Simulation summary

Task: estimate the r2SCAN+rVV10 result for PaHIBr (space group R3m).
Answer: unit cell volume (hexagonal axes) 303.4 Å³ and number of formula units Z 3

Task: estimate the LAK result for OsBi₂ (space group Pnnm).
Answer: cell volume V (Z = 2) 153.9 Å³ and volume per atom 25.65 Å³

Task: estimate the RPBE result for xenotime yttrium orthophosphate.
Answer: cell volume V (24 atoms) 303.8 Å³

Task: estimate the LDA result for SiGeF₈ (space group C2/m) (remark: doubtful: it relaxed to a cell whose proportions differ from the given one's by over 8%).
Answer: conventional cell volume 210.4 Å³ and number of formula units Z 2

Task: estimate the MACE-MPA-0 (machine-learned potential) result for PbHfS3 (space group R-3).
Answer: conventional cell volume (hexagonal axes) 757.3 Å³, number of atoms in the cell 30 and volume per atom 25.24 Å³

Task: estimate the r2SCAN result for PuMg₂As₂ (space group P-3m1).
Answer: volume of the unit cell 115.8 Å³ and number of formula units Z 1

Q: What does r2SCAN give for CaHgTi₂O₆ (space group P4₂2₁2)?
A: The volume of the conventional unit cell is 453.2 Å³, the number of formula units Z is 4 and the volume per atom is 11.33 Å³.

Q: What does r2SCAN give for PdCr₂O₆ (space group Pnnm)?
A: The unit-cell volume is 184.3 Å³ and the number of formula units Z is 2.

Task: estimate the r2SCAN result for La6FeSn2 (space group Fm-3m).
Answer: cell volume 1111 Å³ and number of formula units Z 4

Q: What does r2SCAN give for ScZrSe (space group Cmcm)?
A: The conventional cell volume (Z = 4) is 262.4 Å³ and the volume per atom is 21.87 Å³.

Q: What does r2SCAN give for CeRuRh (space group Imma)?
A: The unit cell volume is 213.1 Å³, the number of atoms in the cell is 12 and the volume per atom is 17.76 Å³.

Task: estimate the PBE+U result for MgNi₂Ge₂O₈ (space group P-3c1).
Answer: cell volume V (Z = 2) 339.8 Å³

Task: estimate the LDA result for Ga2AlSb3 (space group P3m1).
Answer: unit cell volume 167.2 Å³ and number of formula units Z 1

Q: What does r2SCANh give for Ni3Ti-type HfPd₃?
A: The conventional cell volume (Z = 4) is 251.0 Å³.

Task: estimate the SOGGA result for Nb₄Ni₃PtSi₈ (space group I-42m).
Answer: volume of the conventional unit cell (32 atoms) 440.1 Å³ and volume per atom 13.75 Å³

Q: What does r2SCAN+rVV10 give for Eu₃InO (space group Pm-3m)?
A: The cell volume V (5 atoms) is 124.7 Å³.